First-principles data

Compound & Space group & System & Method & Result \\
\hline
MgCoGe2O6 & P-1 & - & r2SCAN+U and HSE06 & strongest IR peak position 741 cm⁻¹; absolute infrared intensity of the most intense band 936 km/mol; sum of IR intensities 5799 km/mol; frequency of the highest polar LO mode 890 cm⁻¹ \\
YbIF & P6̄2m, #189 & - & r2SCAN+rVV10 & ytterbium 5d occupation number per atom 0.9; Yb 5d-band center vs. VBM (occupied states) -5.73 eV; ytterbium 4f occupation number per atom 13.9; Yb 4f-band center vs. VBM (occupied states) -0.16 eV; iodine 5p occupation number per atom 5.2; I 5p-band center vs. VBM (occupied states) -4.81 eV \\
ordered Mg₀.₂₅Cd₀.₇₅Se₀.₂₅Te₀.₅S₀.₂₅ & Pm, #6 & - & PBEsol & wavenumber of the lowest-lying optical phonon at the Brillouin zone centre (negative if imaginary) 27.39 cm⁻¹ \\
1T'-tantalum ditelluride & C2/m, #12 & +1.5% biaxial strain in the (100) plane & rev-vdW-DF2 & density of states N(E) averaged over approximately EF ± 0.2 eV 0.392 states/eV per atom; ΔE vs. the undeformed cell 2.514 meV/atom; ⟨σ∥⟩ (tension positive) 0.987 GPa \\
niobium trisulfide & P2₁/m, #11 & - & r2SCAN+rVV10 & stiffness coefficient c44 23.2 GPa; stiffness coefficient c55 9.7 GPa; stiffness coefficient c66 48.9 GPa; stiffness coefficient c15 -0.3 GPa; stiffness coefficient c25 -0.1 GPa; stiffness coefficient c35 0.4 GPa \\
Ba₃O₂S & P3̄m1, #164 & - & r2SCAN & average LO phonon energy 41 meV \\
Ca₃PCl₃ & Pm, #6 & on the lattice of Cd3PCl3 & PBEsol & calculated direct band gap 1.907 eV \\
LaMg₂Pd & Cmcm, #63 & - & r2SCAN & per-axis rms displacement of La atoms from equilibrium at 298 K 0.106 Å; per-axis rms displacement of Mg atoms from equilibrium at 298 K 0.107 Å; per-axis rms displacement of Pd atoms from equilibrium at 298 K 0.107 Å \\